Simulation summary

CaAl2SiO6 (Cc), O vacancy, site 4a at 0.37 0.22 0.08 by DD-RSH-CAM (remark: further charges may be stable) => transition level above valence band (+2/+1) 5.50 eV, transition level below conduction band (+2/+1) 3.21 eV, transition level above valence band (+1/0) 5.50 eV, transition level below conduction band (+1/0) 3.21 eV
4H-GaSe, evaluated at temperature T = 300 K by r2SCAN+rVV10 => median free path (heat carriers) 120 nm, median speed (heat carriers) 2.1 km/s, median lifetime (heat carriers) 47 ps
orthorhombic Ni6Cu5Al (No. 71), ε_[010] = -1%, uniaxial by EAM (force field) => energy relative to the unstrained cell 0.343 meV/atom, uniaxial stress, positive in tension -0.951 GPa
HfZr2TiO8 (C222) by PBEsol => lattice constant a 5.557 Å, lattice constant b 10.39 Å, lattice constant c 5.563 Å, density 5.552 g/cm³, mean distance to the nearest neighbour 2.005 Å, shortest distance from O to its first shell of neighbours 1.959 Å
amorphous Al78Zr22 oxide by r2SCAN+rVV10 (remark: a learned potential made the glass) => density 3.82 g/cm³
Mg5Al6O14 (C2/m), compare: mixture by RPBE => volume in RPBE 10.00 Å³ per atom, formation energy in RPBE -2.679 eV per atom
orthorhombic CsReBrCl3 (No. 40) by r2SCAN+rVV10 => elastic constant (C44) 7.9 GPa, elastic constant (C55) 6.3 GPa, elastic constant (C66) 9.3 GPa
tetragonal Zr2Zn3 (No. 127) by r2SCAN => states at the Fermi level per eV per atom of its element (Zr 4d) 0.52, states at the Fermi level per eV per atom of its element (Zn 3d) 0.009
triclinic C13H18Cl2FeN4O (No. 1) by r2SCAN+rVV10 => computed band gap 1.09 eV
tetragonal Fe5RhPt2 (No. 139) by PBEsol => net moment 1.76 μB/atom
orthorhombic Sr2Ir3 (No. 64), recoil-free γ-ray resonance absorption by iridium-193 by r2SCAN => mean isomer shift against Ir metal 1.91 mm/s
orthorhombic Lu2WRu6Sn3(0 1 0) surface (No. 71) by r2SCAN => work function 3.88 eV